Q: What does GGA-PBEsol give for P replacing As (PAs) (site 2 of 3) in rhombohedral Ga3AlAs3Sb (space group R3m) (1 in 12)?
A: The calculated gap between the highest occupied and lowest unoccupied levels is 0.000 eV.

Q: What does r²SCAN give for a neutral O vacancy (VO) in orthorhombic Ba4Ir3O10 (space group Cmce) (site 16g at 0.23 0.11 0.97, O-rich)?
A: The formation enthalpy is 3.07 eV.